Ir2S2BrCl (Pmm2)
functional: HSE06
calculated band gap: 1.15 eV

monoclinic SrNb$_{2}$V$_{2}$O$_{11}$ (Cm, no. 8), O-site vacancy (v$_{O}$), site 4b at 0.47 0.26 0.74
functional: r2SCAN with HSE06 band edges
remark: further charges may be stable; By its imaginary polar vibration the perfect crystal would distort at 0 K, and these numbers are for the undistorted form
emission width at 300 K (hole capture at charge +1): 0.76 eV

wurtzite-derived orthorhombic zinc tin nitride (Pna2$_{1}$, no. 33)
functional: derived from AMSET without the carriers' screening of phonons (r2SCAN's bands fitted to HSE06's, with spin-orbit coupling), and from the phonons' Boltzmann equation (r2SCAN)
peak figure of merit with electrons at 900 K for the lattice scaled from 300 K: 0.0396

monoclinic Sr$_{2}$Mn(OH)$_{6}$ (P2$_{1}$/c, no. 14)
functional: r2SCAN+U
net moment: 0.00 μB per atom

orthorhombic Sr$_{5}$NbN$_{5}$ (Pbcm, no. 57)
functional: r2SCAN
field gradient Vzz (Nb): -6.05 ×10²¹ V/m²
field gradient's asymmetry (Nb): 0.45
quadrupole coupling size (Nb): 46.8 MHz
highest NQR line (Nb): 7.67 MHz

Ba2Y2Mn4O11 (Cmmm)
functional: r2SCAN+U
nearest neighbours (Mn–O): 1.89 Å
nearest neighbours (Y–O): 2.44 Å
nearest neighbours (Ba–O): 2.78 Å

monoclinic MgGe$_{2}$Se$_{5}$ (C2/m, no. 12)
functional: r2SCAN+rVV10
energy of formation: -0.53 eV per atom

tetragonal BaRuAgP (P4/nmm, no. 129)
functional: r2SCAN
mean Bader basin volume (Ba): 27.9 Å³
mean Bader basin volume (Ru): 16.6 Å³
mean Bader basin volume (Ag): 28.2 Å³
mean Bader basin volume (P): 21.1 Å³